We ran HSE on ZnAu3Ag2 (No. 123) (on the lattice of Ag2Pd3Zn) and found that its lowest zone-centre optic mode frequency (negative when imaginary) is 69.32 cm-1.

We ran the Boltzmann equation for a metal (r2SCAN, scaled by Ziman's formula, with PBEsol's spin-orbit correction) on LuHfN2 (R-3m) and found that its phonon-limited resistivity at 77 K from the Ziman formula (r2SCAN, including any spin-orbit correction) is 1.16 μΩ·cm.

We ran HSE on a two-dimensional crystal of GeTiSe3 (No. 148) (2 layers) and found that its calculated min. direct gap is 0.910 eV and its largest on-site spin moment is 0.000 Bohr magnetons.

We ran r2SCAN+rVV10 on strontium subnitride (No. 166) and found that its T_vis of a 10 nm film is 62 %, its bandwidth of hyperbolic dispersion is 0.81 eV and its average interband contribution to Im(ε) in the 800–2500 nm range is 0.09.